First-principles data

formula & theory & unit cell volume [Å³] & number of atoms in the cell \\
\hline
chalcopyrite zinc germanium arsenide & HSE06 & 364.5 & 16 \\